First-principles data

HSE06+D3 gives Ag2InGaTe4 [I-4] a cell volume of 492.2 Å³ and a number of formula units Z of 2. PET-OMat-S (machine-learned potential) predicts that AgPb [Pm-3m] has a cell volume (2 atoms) of 49.01 Å³. r²SCAN predicts that CuMgP2O7 [C2] has a cell volume (22 atoms) of 235.4 Å³. MS1 predicts that Hg4SSe2Te [R3m] has a cell volume (hexagonal axes) of 718.4 Å³ and a number of formula units Z of 3.